With r2SCAN, we obtain for T2-MgAl₂C₂ a highest mode slope of 5.3 cm-1/GPa, a highest mode Gruneisen parameter of 1.12, a least Gruneisen parameter of modes from 50 cm-1 of 0.68 and a bulk modulus of 140 GPa.
With r2SCAN+rVV10, we obtain for MgB [R3̄m, #166] (remark: In frozen waves, with the same functional and other k-points, the mode nearest to the one at 530 cm⁻¹ lies at 558, so that frequency is doubtful) a highest mode slope of 3.8 cm-1/GPa, a highest mode Gruneisen parameter of 0.56, a least Gruneisen parameter of modes from 50 cm-1 of 0.56 and a bulk modulus of 94 GPa.
With r2SCAN, we obtain for Ba₃In₄O₉ [R32, #155] a highest mode slope of 9.8 cm-1/GPa, a highest mode Gruneisen parameter of 1.75, a least Gruneisen parameter of modes from 50 cm-1 of 0.7 and a bulk modulus of 121 GPa.
Calculations on Lu2Ge2O7 [P41212] with r2SCAN yield a highest mode slope of 4.0 cm-1/GPa, a highest mode Gruneisen parameter of 0.71, a least Gruneisen parameter of modes from 50 cm-1 of -2.0 and a bulk modulus of 157 GPa.
Measurements on LaS (Fm-3m) find a bulk modulus of 89 GPa. With r2SCAN+rVV10, we obtain for rock-salt LaS [Fm-3m] a highest mode slope of 5.3 cm-1/GPa, a highest mode Gruneisen parameter of 1.77, a least Gruneisen parameter of modes from 50 cm-1 of 1.77 and a bulk modulus of 87 GPa.